r2SCAN gives MgRhCuSn (F-43m) an elastic shear modulus of 38.5 GPa, a Young's modulus (Y) of 105 GPa, a Poisson's ratio (μ) of 0.36, a mass density of 8.19 g/cm3, an inverse volume compressibility of 129 GPa and a universal elastic anisotropy index of 4.7.

r2SCAN gives MgFeSn2 (Cmcm) an elastic shear modulus of 30.7 GPa, a Young's modulus (Y) of 79.2 GPa, a Poisson's ratio (μ) of 0.29, a mass density of 6.56 g/cm3, an inverse volume compressibility of 61.4 GPa and a universal elastic anisotropy index of 1.8.

r2SCAN predicts that Lu2O2(O2) (C2/m) has an elastic shear modulus of 77.9 GPa, a Young's modulus (Y) of 203 GPa, a Poisson's ratio (μ) of 0.31, a mass density of 9.47 g/cm3, an inverse volume compressibility of 173 GPa and a universal elastic anisotropy index of 0.60.

r2SCAN+U gives NiTcO3 (R3c) an elastic shear modulus of 96 GPa and a Young's modulus (Y) of 252 GPa.